Simulation summary

Task: estimate the DFT-PBEsol result for rhombohedral Li$_{2}$SbNbO$_{6}$ (R3, #146).
Answer: cell volume (hexagonal axes) 337.0 Å³ and number of formula units Z 3

Task: estimate the r2SCAN+SOC result for YAu3Ge (P4mm).
Answer: cell volume 100.3 Å³ and number of atoms in the cell 5

Task: estimate the PET-MAD-S 1.6 (machine-learned potential) result for orthorhombic ZrSi$_{2}$C$_{3}$ (Imm2, #44).
Answer: cell volume (Z = 2) 144.9 Å³ and volume per atom 12.07 Å³

Task: estimate the MACE-MPA-0 (machine-learned potential) result for Ti3Co2IrRh3Al3 (Imm2) (remark: doubtful: it relaxed to a cell whose proportions differ from the given one's by over 8%).
Answer: cell volume 329.5 Å³, number of formula units Z 2 and volume per atom 13.73 Å³

Q: What does MACE-MPA-0 (machine-learned potential) give for monoclinic Pb$_{6}$S$_{2}$Se$_{3}$Te (P2/m, #10)?
A: The cell volume is 361.0 Å³, the number of formula units Z is 1 and the volume per atom is 30.08 Å³.

Task: estimate the DFT (r2SCAN) result for kyawthuite (bismuth antimonate).
Answer: cell volume (24 atoms) 315.4 Å³ and volume per atom 13.14 Å³

Q: What does r2SCAN+U+rVV10 give for monoclinic W$_{2}$NiO$_{7}$ (Cc, #9)?
A: The cell volume (40 atoms) is 441.6 Å³ and the volume per atom is 11.04 Å³.

Task: estimate the DFT (LDA) result for hexagonal TaNaO$_{2}$ (P6$_{3}$/mmc, #194).
Answer: cell volume (Z = 2) 84.00 Å³

Task: estimate the DFT (r2SCAN) result for rhombohedral thallium(I) hexafluoroantimonate (R$\bar{3}$m, #166).
Answer: cell volume (hexagonal axes, 24 atoms) 401.8 Å³

Q: What does SevenNet-l3i5 (machine-learned potential) give for cubic AgYMg$_{2}$ (F$\bar{4}$3m, #216)?
A: The cell volume is 362.8 Å³ and the number of formula units Z is 4.

Task: estimate the DFT (r2SCAN) result for CsYZnTe3 (Cmcm).
Answer: cell volume 885.8 Å³, number of formula units Z 4 and volume per atom 36.91 Å³

Q: What does DFT (r2SCAN) give for Sn5Ge4 (I-4m2)?
A: The cell volume (36 atoms) is 1061 Å³ and the volume per atom is 29.48 Å³.

Task: estimate the DFT (r2SCAN) result for tetragonal Au$_{2}$AgMg$_{3}$ (P4/mmm, #123).
Answer: cell volume (Z = 1) 106.0 Å³

Task: estimate the DFT (r2SCAN) result for hexagonal Rh$_{7}$Ac$_{3}$Li$_{2}$ (P6$_{3}$/mmc, #194).
Answer: cell volume 446.6 Å³ and number of atoms in the cell 24

Q: What does DFT (r2SCAN) give for monoclinic Zr$_{9}$C$_{4}$O$_{2}$ (C2/m, #12)?
A: The cell volume is 457.5 Å³, the number of atoms in the cell is 30 and the volume per atom is 15.25 Å³.

Task: estimate the rev-vdW-DF2 result for orthorhombic titanium orthosilicate (Pmc2$_{1}$, #26).
Answer: cell volume (Z = 2) 209.9 Å³